Computed values

Compound & Space group & Functional & Electron effective mass in the lightest direction [m0] & m*_e along the heaviest axis [m0] & Energy of the next band above the CBM at the same k-point, relative to the CBM [eV] & Minimum CB to CB+1 separation ΔE_min around the CBM [eV] & Magnitude of the exchange splitting of the conduction band edge [eV] & m_h* along the lightest direction [m0] \\
\hline
GeMoN4 & R3m & r²SCAN & 0.61 & 19.6 & 1.78 & 1.64 & 0.00 & 0.40 \\